DFT results

compound; symmetry; functional; hole mobility at 300 K (mean over directions) [cm²/(V s)]; hole mobility at 300 K (in the basal plane) [cm²/(V s)]; hole mobility at 300 K (along c) [cm²/(V s)]
YZnPO; #129; PBEsol on HSE06 bands with spin–orbit coupling; 32.39; 42.32; 12.52